Computed values

Task: estimate the r²SCAN result for CoAs in P63/mmc.
Answer: absorption of a small sphere in water (400 to 700 nm) 19 μm²/μm³ and absorption of a small sphere in water (700 to 1350 nm) 5.7 μm²/μm³

Q: What does r²SCAN give for orthorhombic SrCaPdAg in Amm2?
A: The absorption of a small sphere in water (400 to 700 nm) is 34 μm²/μm³ and the absorption of a small sphere in water (700 to 1350 nm) is 7.5 μm²/μm³.